Simulation summary

[GGA-PBEsol] ordered CdS0.75Te0.25 [C2/c]: average distance from the Cd site to its 6 nearest neighbors = 2.791 Å